Simulation summary

Within PET-OMat-S (machine-learned potential), CdSe2Zn in R3m is found to have a volume of the conventional unit cell (hexagonal axes, 12 atoms) of 320.4 Å³.

Within DFT (r2SCAN), ScPd2Si3 in C2/m is found to have a conventional cell volume of 391.9 Å³ and a number of atoms in the cell of 24.

Within r2SCAN+rVV10, RbSbO2 in C2/c is found to have a unit cell volume of 324.3 Å³ and a number of atoms in the cell of 16.

AgAlY in P-6m2 was studied in N12, where its conventional cell volume (6 atoms) equals 126.8 Å³.

Within DFT (r2SCAN), AlLaSn in P-6m2 is found to have a cell volume V (Z = 1) of 80.43 Å³ and a volume per atom of 26.81 Å³.

Pd6Pt in C2/m was studied in hybrid DFT (HSE06), where its volume of the conventional unit cell equals 208.7 Å³ and its number of formula units Z equals 2.

Within DFT-PBEsol, half-Heusler HfNiSi is found to have a volume of the conventional unit cell (12 atoms) of 187.2 Å³ and a volume per atom of 15.60 Å³.

Within DFT (r2SCAN), CaInSn in P6_3/mmc is found to have a unit cell volume (Z = 2) of 161.1 Å³.

Within PET-OMAD-S+D3(BJ) (machine-learned potential), AlGaIn2S6 in R3 is found to have a cell volume V (hexagonal axes) of 570.9 Å³ and a number of atoms in the cell of 30.

Within DFT (r2SCAN), La3Si2Zn3 in Cmcm is found to have a unit cell volume (32 atoms) of 736.3 Å³ and a volume per atom of 23.01 Å³.

Within revPBE, AgRu in P4/mmm is found to have a volume of the unit cell of 31.93 Å³ and a number of formula units Z of 1.

Within HISS, Ag7Ni in C2/m is found to have a unit cell volume (16 atoms) of 268.3 Å³ and a volume per atom of 16.77 Å³.

Within DFT (r2SCAN), Zn3BeTe4 in P-43m is found to have a volume of the unit cell of 216.3 Å³ and a number of formula units Z of 1.

Ag8Pt in I4/mmm was studied in DFT-PBEsol, where its unit cell volume equals 295.1 Å³ and its number of formula units Z equals 2.

Within DFT-PBE, Al2In6N7P in Cm is found to have a cell volume V of 502.9 Å³ and a number of formula units Z of 2.

Within SevenNet-l3i5 (machine-learned potential), Na2Ta2S5O in I4/mmm is found to have a unit cell volume of 411.2 Å³ and a number of atoms in the cell of 20.

CuAlSTe in Ama2 was studied in PET-MAD-S 1.6 (machine-learned potential), where its volume of the unit cell equals 722.5 Å³ and its number of atoms in the cell equals 32.

Within DFT (r2SCAN), K5LiNa2Si8 in Pbca is found to have a cell volume V (64 atoms) of 1833 Å³ and a volume per atom of 28.64 Å³.

Within DFT (r2SCAN), NbTi2Zr in P2_1/m is found to have a cell volume (Z = 20) of 1535 Å³ and a volume per atom of 19.19 Å³.

HfMnMoO7 in P-3 was studied in r2SCAN+U+rVV10, where its cell volume V equals 253.6 Å³ and its number of formula units Z equals 2.

Within DFT (r2SCAN), C3Cr2Ti2 in R-3m is found to have a unit cell volume (hexagonal axes) of 221.1 Å³ and a number of atoms in the cell of 21.

Within DFT (r2SCAN), Ag2O4Rb2Th in C2/m is found to have a unit cell volume of 351.9 Å³ and a number of formula units Z of 2.

MgO5Zn4 in I-4 was studied in rigid-ion Morse (force field), where its volume of the unit cell (20 atoms) equals 234.9 Å³.

BNaPt3 in Pm-3m was studied in r2SCAN+rVV10, where its unit cell volume (Z = 1) equals 72.75 Å³.

CoNiSi4 in P4/nmm was studied in DFT-PBE, where its unit cell volume (12 atoms) equals 156.2 Å³.

Within DFT (LDA), CuIn3 in Pm-3m is found to have a volume of the unit cell (Z = 1) of 81.60 Å³ and a volume per atom of 20.40 Å³.

Within DFT (LDA), Ag2Br6Te in R-3 is found to have a cell volume (hexagonal axes) of 731.7 Å³ and a number of formula units Z of 3.

Ba7Hf4Nb2O19 in I4/mmm was studied in DFT (r2SCAN), where its volume of the conventional unit cell equals 946.6 Å³ and its number of atoms in the cell equals 64.

Sc2GeTe4 in C2/m was studied in PET-MAD-S 1.6 (machine-learned potential), where its unit cell volume (14 atoms) equals 420.5 Å³.

Within r2SCAN+rVV10, Al2InIr2NiTi3 in Amm2 is found to have a unit cell volume of 273.1 Å³ and a number of formula units Z of 2.

Within PET-OMAD-S (machine-learned potential), Ge6PbSi5 in C2 is found to have a unit cell volume of 542.0 Å³, a number of atoms in the cell of 24 and a volume per atom of 22.58 Å³.

C15 HfNi2 in Fd-3m was studied in DFT-PBEsol, where its unit cell volume equals 317.9 Å³, its number of atoms in the cell equals 24 and its volume per atom equals 13.24 Å³.